When Cs2SrCl4 (space group #139) is calculated with TDDFT on the F centre (PBE0, in an embedded cluster), the average TD-DFT excitation energy of the F-center absorption band is 2.06 eV, the lowest F-center absorption energy (TDDFT) is 1.91 eV and the F-band splitting from TDDFT is 0.45 eV.
When rocksalt CaSe is calculated with TDDFT on the F centre (PBE0, in an embedded cluster), the average TD-DFT excitation energy of the F-center absorption band is 2.53 eV, the lowest F-center absorption energy (TDDFT) is 2.53 eV and the F-band splitting from TDDFT is 0.00 eV.